Computed values

1. chalcopyrite-type NaPN2, electron carriers: HSE06 with spin–orbit coupling highest power factor over relaxation time (with a coefficient of at least 100 microvolt per K, 900 K) 21 ×10¹⁰ W/(m K² s)